DFT results

Cd₃SeTe₂ (No. 9), tellurium-site vacancy, site 4a at 0.38 0.25 0.64, in the growth that favours it most by r2SCAN+rVV10 with HSE06 band edges (remark: further charges may be stable) → midgap formation energy 1.56 eV
Al₂S₄Zn (No. 227), sulfur on the aluminum site, in the growth that favours it most by r2SCAN with HSE06 band edges → midgap formation energy 2.53 eV
HgS₂Zn (No. 31), sulfur-site vacancy, site 2a at 0 0.11 0.61, in the growth that favours it most by r2SCAN with HSE06 band edges → midgap formation energy 0.74 eV
AsS₂ (No. 4), chlorine replacing sulfur, site 2a at 0.32 0.51 0.44, in the growth that favours it most by r2SCAN+rVV10 with HSE06 band edges → midgap formation energy 0.99 eV
defect chalcopyrite CdAl2Te4 (I-4), Li on Cd's site, in the growth that favours it most by r2SCAN+rVV10 with HSE06 band edges (remark: further charges may be stable) → midgap formation energy -0.08 eV
AlGaInSb₃ (No. 44), aluminum on the gallium site, in the growth that favours it most by r2SCAN+rVV10 with HSE06 band edges → midgap formation energy 0.00 eV
Cu2AlBSe4 (I-4), Be on B's site, in the growth that favours it most by r2SCAN with HSE06 band edges → midgap formation energy -0.68 eV
AlGa₃P₄ (No. 215), phosphorus on the gallium site, in the growth that favours it most by r2SCAN with HSE06 band edges → midgap formation energy 1.90 eV
As₂Zn (No. 14), phosphorus replacing arsenic, site 4e at 0.07 0.74 0.89, in the growth that favours it most by r2SCAN with HSE06 band edges → midgap formation energy 0.00 eV
ClF₆Na₃Sn₂ (No. 167), sodium-site vacancy, site 12c at 0 0 0.18, in the growth that favours it most by r2SCAN with HSE06 band edges → midgap formation energy 0.72 eV
BeSe₄Zn₃ (No. 215), nickel replacing zinc, in the growth that favours it most by r2SCAN with HSE06 band edges → midgap formation energy 0.44 eV
MgP₂ (No. 96), selenium replacing phosphorus, site 8b at 0.02 0.02 0.63, in the growth that favours it most by r2SCAN with HSE06 band edges → midgap formation energy 1.80 eV
BiIn₃S₄ (No. 9), tin replacing bismuth, in the growth that favours it most by r2SCAN+rVV10 with HSE06 band edges → midgap formation energy -0.08 eV
Ga₂O₄Sr (No. 4), strontium on the gallium site, site 2a at 0.27 0.34 0.2, in the growth that favours it most by r2SCAN with HSE06 band edges (remark: further charges may be stable) → midgap formation energy 2.78 eV
GeSb₄Se₇ (No. 164), antimony-site vacancy, site 2d at 1/3 2/3 0.15, in the growth that favours it most by r2SCAN+rVV10 with HSE06 band edges → midgap formation energy -0.54 eV
Ba2YAlSe5 (P-1), La on Ba's site, site 2i at 0.13 0.48 0.29, in the growth that favours it most by r2SCAN+rVV10 with HSE06 band edges → midgap formation energy -0.41 eV
CuLuS₃Sr (No. 63), samarium replacing lutetium, in the growth that favours it most by r2SCAN with HSE06 band edges → midgap formation energy 0.13 eV
AgGaS₄Si (No. 82), holmium replacing silver, in the growth that favours it most by r2SCAN with HSE06 band edges → midgap formation energy 2.13 eV
Mg3BN3 (P4/mmm), B vacancy, in the growth that favours it most by r2SCAN with HSE06 band edges (remark: further charges may be stable) → midgap formation energy 3.14 eV
S₃Sc₂ (No. 2), hafnium replacing scandium, site 2i at 0.33 0.84 0.48, in the growth that favours it most by r2SCAN with HSE06 band edges → midgap formation energy -0.73 eV
monoclinic CaGa₂O₄, gallium self-interstitial, in the growth that favours it most by r2SCAN with HSE06 band edges (remark: further charges may be stable) → midgap formation energy 0.06 eV
O₆Sc₂W (No. 136), nitrogen replacing oxygen, site 8j at 0.31 0.31 0.35, in the growth that favours it most by r2SCAN with HSE06 band edges → midgap formation energy 2.43 eV
B₆O₁₃Zn₄ (No. 217), carbon replacing oxygen, site 2a at 0 0 0, in the growth that favours it most by r2SCAN with HSE06 band edges → midgap formation energy 3.54 eV
Br₂LaS₂Sb (No. 14), antimony on the lanthanum site, site 4e at 0.38 0.62 0.26, in the growth that favours it most by r2SCAN+rVV10 with HSE06 band edges (remark: further charges may be stable) → midgap formation energy 0.59 eV
BiI₃ (No. 162), bismuth self-interstitial, in equilibrium with the phases into which the crystal would decompose by r2SCAN+rVV10 with HSE06 band edges (remark: further charges may be stable) → midgap formation energy 0.77 eV
Ag₂GeMgS₄ (No. 82), germanium on the magnesium site, in the growth that favours it most by r2SCAN with HSE06 band edges (remark: further charges may be stable) → midgap formation energy 0.97 eV
BiRhSe (No. 198), chlorine replacing selenium, in the growth that favours it most by r2SCAN with HSE06 band edges (remark: further charges may be stable) → midgap formation energy 0.50 eV
AgIn₂SbTe₂ (No. 36), indium-site vacancy, in the growth that favours it most by r2SCAN+rVV10 with HSE06 band edges (remark: further charges may be stable) → midgap formation energy 0.86 eV
Ba4RhSbO8 (Cmmm), interstitial O, in the growth that favours it most by r2SCAN with HSE06 band edges (remark: further charges may be stable) → midgap formation energy 1.96 eV
zincblende AsGa (No. 216), platinum replacing gallium, in the growth that favours it most by r2SCAN with HSE06 band edges (remark: further charges may be stable) → midgap formation energy 2.27 eV
LaYZn2As2O2 (P4mm), Y vacancy, in the growth that favours it most by r2SCAN with HSE06 band edges → midgap formation energy 2.58 eV
cristobalite-like BO₄P, hydrogen interstitial, in the growth that favours it most by r2SCAN with HSE06 band edges → midgap formation energy 2.41 eV